Computed values

With HSE06, we obtain for a defect pair of oxygen-site nitrogen and hydrogen in an interstitial position in beta-Ga$_2$O$_3$ (C2/m) (remark: N_O–H_i(+5) may not be converged) a total magnetisation (charge state +5) of 1 μ_B.